According to r²SCAN+U, lead manganese iron fluoride (Pb$_8$MnFe$_2$F$_{24}$) (space group P2$_1$/c, #14) has an absolute local spin moment on Mn including SOC of 4.18 Bohr magnetons, an absolute local spin moment on Fe including SOC of 4.06 Bohr magnetons and a total m$_s$ (with SOC) of 5.00 μB per formula unit.

At the r²SCAN level, La3Ni2Pd2Si4 (space group Immm) shows a plasma frequency of 3.46 eV, an rms Fermi velocity ⟨v_F²⟩^(1/2) of 3.78 ×10⁵ m/s, a ρ·λ of 16.5 ×10⁻¹⁶ Ω m², a minimum plasma energy ħω_p of 3.15 eV, an ω$_p$,max of 3.67 eV and a figure of merit ρλ along the optimal transport axis of 14.3 ×10⁻¹⁶ Ω m².